C5H4Br2OS2 (C2/c)
functional: vdW-DF-cx
m_e*: 2.24 m0

TiTe2O6 (P21/c)
functional: r2SCAN
m_e*: 1.10 m0

K2AcNpS4 (P2/m)
functional: r²SCAN+rVV10
m_e*: 0.75 m0

TiMnLaCaO6 (Pc)
functional: r²SCAN+U
m_e*: 0.74 m0